First-principles data

## CsMgPtF5 (Imma)
r²SCAN results
cell volume V (32 atoms): 523.8 Å³

## TiFePd2 (I4/mmm, no. 139)
EAM (force field) results
cell volume: 118.6 Å³
number of formula units Z: 2

## lanthanum oxyiodide (LaOI) (P4/nmm, no. 129)
vdW-DF-cx results
cell volume (Z = 2): 153.7 Å³

## K2NaBi (P6_3/mmc, no. 194)
LDA results
conventional cell volume (8 atoms): 289.0 Å³

## Y4AsPSe3 (P-6m2, no. 187)
PET-MAD-S 1.6 (machine-learned potential) results
unit cell volume (9 atoms): 249.7 Å³
volume per atom: 27.74 Å³

## VCo2NiSi5 (Imm2, no. 44)
PBEsol results
unit cell volume: 230.3 Å³
number of atoms in the cell: 18
volume per atom: 12.79 Å³

## Ti3SnC (Pm-3m, no. 221)
HSE06 results
conventional cell volume (5 atoms): 74.39 Å³

## ZnAgAl2 (P4/mmm, no. 123)
PET-OMat-S (machine-learned potential) results
unit cell volume (4 atoms): 65.71 Å³

## Y3Rh7Zn2 (R-3m, no. 166)
r²SCAN results
unit cell volume (hexagonal axes): 612.4 Å³
number of formula units Z: 3

## Sc4Ga3BN8 (Pm)
PET-OMat-S (machine-learned potential) results
conventional cell volume (16 atoms): 198.5 Å³

## YPdZnSi2 (I-4m2, no. 119)
r²SCAN+SOC results
unit cell volume: 167.9 Å³
number of formula units Z: 2

## RbSrBi (Pnma)
r²SCAN results
volume of the unit cell (12 atoms): 531.4 Å³

## Y8Si11 (Imm2, no. 44)
PBEsol results
conventional cell volume: 753.5 Å³
number of formula units Z: 2

## La2Zn2AsP (C2/m)
HSE06 results
volume of the unit cell: 519.7 Å³
number of formula units Z: 4

## iodine monochloride (ICl) (P2_1/c, no. 14)
MACE-MPA-0 (a learned potential that was trained on PBE), at its own relaxed structure and not DFT's results
conventional cell volume (16 atoms): 711.0 Å³

## CsK6NaGe4Si4 (P2_1/c, no. 14)
r²SCAN results
volume of the conventional unit cell: 1144 Å³
number of atoms in the cell: 32

## Pd8Cd3Ga (P1, no. 1)
r²SCAN+D3(BJ) results
unit cell volume (Z = 1): 186.8 Å³
volume per atom: 15.56 Å³

## Cu2ZnGeTe4 (I-42m, no. 121)
N12 results
volume of the unit cell: 430.5 Å³
number of formula units Z: 2
volume per atom: 26.91 Å³

## Mg4Bi2O (I4/mmm, no. 139)
LDA results
volume of the unit cell: 273.1 Å³
number of formula units Z: 2
volume per atom: 19.51 Å³

## Ca2OS (I-42d, no. 122)
r²SCAN results
volume of the unit cell (Z = 4): 330.0 Å³
volume per atom: 20.63 Å³

## Ni2RhTe4 (P-1, no. 2)
r²SCAN results
volume of the unit cell: 151.4 Å³
number of formula units Z: 1

## beryllium sulfide (BeS) (P-3m1, no. 164)
r²SCAN+D3(BJ) results
cell volume V (4 atoms): 62.34 Å³

## Ir2Cd3 (P-3m1, no. 164)
PET-OMat-S (machine-learned potential) results
conventional cell volume: 100.1 Å³
number of atoms in the cell: 5
volume per atom: 20.02 Å³

## niobium triiodide (NbI3) (Pmmn, no. 59)
r²SCAN+rVV10 results
cell volume (Z = 4): 575.7 Å³

## MoTeF12 (P2_1/m, no. 11)
r²SCAN+rVV10 results
unit cell volume: 379.7 Å³
number of atoms in the cell: 28

## MnIrBi3 (Cmmm, no. 65)
PBEsol results
cell volume V: 486.6 Å³
number of atoms in the cell: 20

## zirconium titanate (ZrTiO4) (C2/m, no. 12)
rigid-ion Morse (force field) results
unit-cell volume: 308.1 Å³
number of atoms in the cell: 24
volume per atom: 12.84 Å³

## rock-salt TaC (Fm-3m)
PBE results
unit cell volume: 89.86 Å³
number of formula units Z: 4

## GaBAs2 (R3m)
revPBE results
unit cell volume (hexagonal axes, Z = 3): 229.8 Å³

## CdGaSbS (R3m, no. 160)
r²SCAN+rVV10 results
volume of the unit cell (hexagonal axes, Z = 3): 321.2 Å³
volume per atom: 26.77 Å³

## In3GaBi4 (P-43m, no. 215)
PET-OMat-S (machine-learned potential) results
conventional cell volume: 310.4 Å³
number of atoms in the cell: 8

## Pb2SnTiO6 (Amm2, no. 38)
PW91 results
unit cell volume: 295.2 Å³
number of formula units Z: 2